Computed values

HSE06+D3 run on CaAl2S4 (R-3m), +3% shear strain between [1-100] and [0001] (remark: without LO-TO splitting) finished: highest-frequency Γ mode without LO–TO splitting = 601 cm⁻¹
r2SCAN meta-GGA run on tantalum sulfide (Ta2S) (No. 57) (remark: without LO-TO splitting) finished: highest-frequency Γ mode without LO–TO splitting = 392 cm⁻¹
r²SCAN+rVV10 run on michenerite (BiPdTe) (remark: without LO-TO splitting) finished: highest-frequency Γ mode without LO–TO splitting = 162 cm⁻¹
DFT (PBEsol) run on ordered Ge0.5Si0.5C (No. 160), at 20 gigapascals (remark: without LO-TO splitting) finished: highest-frequency Γ mode without LO–TO splitting = 1005 cm⁻¹
r2SCAN meta-GGA run on lead selenide (PbSe2) (No. 205), +2.4% (111) biaxial strain (remark: without LO-TO splitting) finished: highest-frequency Γ mode without LO–TO splitting = 269 cm⁻¹
r2SCAN meta-GGA run on double perovskite Sr2EuRuO6 (remark: without LO-TO splitting) finished: highest-frequency Γ mode without LO–TO splitting = 712 cm⁻¹
DFT (PBEsol) run on BaCaZnMg intermetallic (No. 216) (remark: without LO-TO splitting) finished: highest-frequency Γ mode without LO–TO splitting = 176 cm⁻¹
r2SCAN meta-GGA run on AlSiP (No. 156) (remark: without LO-TO splitting) finished: highest-frequency Γ mode without LO–TO splitting = 499 cm⁻¹
PET-OMat-S (machine-learned potential) run on RhPd5 intermetallic (No. 123), -1% (100) biaxial strain (remark: without LO-TO splitting) finished: highest-frequency Γ mode without LO–TO splitting = 221 cm⁻¹
r2SCAN meta-GGA run on CuCdAlS3 (Cm) (remark: without LO-TO splitting) finished: highest-frequency Γ mode without LO–TO splitting = 470 cm⁻¹
DFT (PBEsol) run on ScNbMoGa (P4mm), +1% biaxial strain in the (110) plane (remark: without LO-TO splitting) finished: highest-frequency Γ mode without LO–TO splitting = 263 cm⁻¹
r²SCAN+rVV10 run on lanthanum gold antimonide (La3Au3Sb4) (No. 220) (remark: without LO-TO splitting) finished: highest-frequency Γ mode without LO–TO splitting = 153 cm⁻¹
PET-OMAD-S (machine-learned potential) run on ZnHgSeTe (No. 156), +1.5% (001) biaxial strain (remark: without LO-TO splitting) finished: highest-frequency Γ mode without LO–TO splitting = 210 cm⁻¹
HISS run on Sn3Pb2Si3 (Amm2), at 3 GPa (remark: without LO-TO splitting) finished: highest-frequency Γ mode without LO–TO splitting = 443 cm⁻¹
r2SCAN meta-GGA run on ordered In0.5Al0.5P (No. 115) (remark: without LO-TO splitting) finished: highest-frequency Γ mode without LO–TO splitting = 430 cm⁻¹
r2SCAN meta-GGA run on ordered Ba0.5Ca0.5Se (No. 194) (remark: without LO-TO splitting) finished: highest-frequency Γ mode without LO–TO splitting = 243 cm⁻¹